Calculated properties

formula & functional & remark & harmonic heat capacity (500 K) [J/(g K)] & harmonic heat capacity (600 K) [J/(g K)] \\
\hline
S$_{50}$Se$_{36}$Ge$_{14}$ glass & r2SCAN+rVV10 & a learned potential made the glass & 0.440 & 0.445 \\